## FeIrZn (space group Imm2)
r²SCAN results
interband ε2 (0.5 eV): 32
interband ε2 (0.75 eV): 44
interband ε2 (1 eV): 31
interband ε2 (1.25 eV): 28
interband ε2 (1.5 eV): 23
interband ε2 (2 eV): 22

## RhPtAl (space group I4mm)
r²SCAN results
interband ε2 (0.5 eV): 45
interband ε2 (0.75 eV): 39
interband ε2 (1 eV): 32
interband ε2 (1.25 eV): 29
interband ε2 (1.5 eV): 22
interband ε2 (2 eV): 15

## SrCa6Mg6 (space group Immm)
r²SCAN results
interband ε2 (3 eV): 3.5
interband ε2 (5 eV): 3.0

## CIY (space group C2/m)
r²SCAN+rVV10 results
interband ε2 (0.5 eV): 23
interband ε2 (0.75 eV): 14
interband ε2 (1 eV): 4.9
interband ε2 (1.25 eV): 2.7
interband ε2 (1.5 eV): 1.4
interband ε2 (2 eV): 0.66